Computed values

Ta$_{3}$CN$_{2}$ [Ima2, No. 46] by PBEsol → cell volume V 275.6 Å³, number of formula units Z 4
ScS$_{2}$ [P2$_{1}$/c, No. 14] by PET-OMat-S (machine-learned potential) → cell volume (12 atoms) 211.2 Å³
lithium metasilicate (Li$_{2}$SiO$_{3}$) [Cc, No. 9] by PBEsol → cell volume (24 atoms) 235.7 Å³
K2ZnSiTe4 [I-4] by r2SCAN → cell volume 565.6 Å³, number of formula units Z 2, volume per atom 35.35 Å³
Ru$_{4}$Ti$_{3}$Sb [Im$\bar{3}$m, No. 229] by r2SCAN → unit cell volume 237.4 Å³, number of formula units Z 2
TiNbSi [Ima2] by PBEsol → conventional cell volume 185.9 Å³, number of formula units Z 4
TaVO$_{5}$ [C2/c, No. 15] by HISS → unit cell volume (Z = 4) 407.8 Å³, volume per atom 14.56 Å³
Sn$_{3}$Pb$_{6}$S$_{10}$ [I$\bar{4}$m2, No. 119] by r2SCAN → volume of the conventional unit cell 1023 Å³, number of atoms in the cell 38, volume per atom 26.93 Å³
RhRuY$_{4}$ [C2/c, No. 15] by r2SCAN → cell volume (Z = 4) 604.6 Å³, volume per atom 25.19 Å³
Ca2MgNi4Al3 [P-4m2] by PBEsol → cell volume V 169.9 Å³, number of formula units Z 1
LuO(SH) [P4/nmm] by r2SCAN+rVV10 → unit cell volume 117.5 Å³, number of formula units Z 2, volume per atom 14.69 Å³
Ba$_{2}$Te$_{2}$SeS [P1, No. 1] by mBEEF → unit cell volume 226.7 Å³, number of formula units Z 1, volume per atom 37.79 Å³
RhW$_{3}$P$_{2}$ [R$\bar{3}$m, No. 166] by r2SCAN+rVV10 → unit-cell volume (hexagonal axes) 269.8 Å³, number of formula units Z 3
Y$_{4}$CTe$_{3}$ [Cmmm, No. 65] by r2SCAN+rVV10 → unit cell volume 415.2 Å³, number of formula units Z 2, volume per atom 25.95 Å³
Ga3Al2P4Bi [R3m] by PET-MAD-S 1.6 (machine-learned potential) → cell volume V (hexagonal axes, 30 atoms) 669.9 Å³
Ga$_{4}$ScYN$_{6}$ [Cm, No. 8] by PBEsol → unit cell volume 304.4 Å³, number of formula units Z 2